Computed values

When SnGe (Amm2, no. 38) is calculated with r2SCAN, the longest Sn bond length in the first coordination shell is 3.508 Å. We ran r2SCAN+rVV10 on SnC6Si (Amm2) (+2% uniaxial strain along [010]) and found that its longest Sn bond length in the first coordination shell is 2.216 Å and its average strain perpendicular to the loading direction is -0.536 %.